Task: estimate the DFT (r2SCAN) result for the Cr-Ru-Ir compound Cr4RuIr [F-43m, #216].
Answer: bulk modulus 300 GPa

Q: What does DFT (r2SCAN) give for N2OTiZn2 [Cmc2_1, #36]?
A: The bulk modulus is 131 GPa.